First-principles data

delafossite CuRhO2 (R-3m, #166), temperature: 600, bands: hse06, carriers: holes, doping: 21 / perturbation theory (r2SCAN) / electronic permittivity, as AMSET was given it 9.7
rhombohedral ordered Cd0.8Zn0.2Te (R3m, #160) / perturbation theory (r2SCAN) / electronic permittivity, as AMSET was given it 7.6
RhTe6I3 (R-3c) / perturbation theory (r2SCAN) / electronic permittivity, as AMSET was given it 12.3